Calculated properties

compound & symmetry & theory & result \\
\hline
ScZrFeGe2 & C2/m & HSE12s & volume of the conventional unit cell (Z = 4) 335.3 Å³ \\
Ti2Fe3Al & P63/mmc & r2SCAN & unit cell volume 162.2 Å³; number of atoms in the cell 12 \\
ZrFe4Au & F-43m & EAM (force field) & conventional cell volume (24 atoms) 322.6 Å³ \\
Fe7Zn5C3 & Pmma & PBE & volume of the conventional unit cell (Z = 2) 322.2 Å³; volume per atom 10.74 Å³ \\
ZrTiGe & I4/mmm & PBEsol & unit cell volume (12 atoms) 210.8 Å³ \\
Fe5Co2Pt2Ni & P4mm & MACE-MPA-0 (machine-learned potential) & cell volume (10 atoms) 126.7 Å³ \\
MgLi2SnSe3Te & Cm & r2SCAN+SOC & cell volume V 435.4 Å³; number of atoms in the cell 16 \\
Fe3Ni2 & P4/mmm & PBE & conventional cell volume (Z = 2) 113.9 Å³ \\
La3Pt8Ga3 & Immm & r2SCAN+rVV10 & conventional cell volume (28 atoms) 544.9 Å³ \\
zinc blende BeSe & - & PBEsol & unit-cell volume 135.8 Å³; number of formula units Z 4 \\
Ti5Ir3 & P4/mmm & r2SCAN & unit-cell volume (Z = 1) 121.2 Å³ \\
ZrNb2MoN4 & Cm & PET-OMat-S (machine-learned potential) & unit cell volume 179.1 Å³; number of formula units Z 2 \\